- hexagonal CuPbSc [P6_3mc, hexagonal]: GGA-PBEsol lowest optical phonon frequency at Γ (imaginary shown as negative) 74.39 1/cm
- triclinic C2H7CeO8S [P-1, triclinic]: r²SCAN+rVV10 magnetic polarization J 0.064 T
- rhombohedral Hf6Pt7S28Sn [R-3, rhombohedral]: r²SCAN+rVV10 atomic volume 21 Å^3/atom
- orthorhombic Al2NdPt [Cmcm, orthorhombic]: r²SCAN (remark: 4f moments left out) magnetic moment per atom 0.0 Bohr magnetons per atom
- trigonal SSc2 [P-3m1, trigonal]: HSE atomic volume 21 Å^3/atom
- amorphous 70.1HfO2·13Y2O3·16.9ZrO2: r²SCAN (remark: a learned potential made the glass) low-frequency dielectric constant 19.499
- triclinic barium hexafluoroantimonate (001) surface [P-1, triclinic], F termination above F and F, from the bulk band edges: r²SCAN+rVV10 CBM depth below vacuum 5.4 eV
- tetragonal Br2Cl4TcTl2 [I4/mmm, tetragonal]: r²SCAN+rVV10 energy separation to the next valence band of the same spin 0.00 eV
- stibivanite (VSb2O5) [C2/c], at 600 K: r²SCAN+U median velocity of phonons carrying heat along the worst-conducting direction 1.2 km s⁻¹, median lifetime of phonons carrying heat along the worst-conducting direction 2.8 ps
- trigonal CaF6LiZn [P312, trigonal], keeping the LiSrZnF6 lattice: mBEEF (remark: doubtful: a missing or small moment may come from starting with too little spin, or none) density of states within about 0.2 eV of the Fermi energy 1.115 states/eV per atom
- trigonal AsOSrZn [P-3m1, trigonal]: r²SCAN ion-clamped dielectric constant 6.96, ε0 − ε∞ 5.20, index of refraction (n) 2.64, refractive index anisotropy (Δn) 0.407, reflectance in the transparent region below the gap 0.203, electronic polarisability 12.5 Å³ per formula unit
- rhombohedral ordered AlP0.4As0.2Sb0.4 [R3m, rhombohedral]: GAM (remark: doubtful: it includes the strain energy of another functional's geometry) heat of formation 0.3 eV atom⁻¹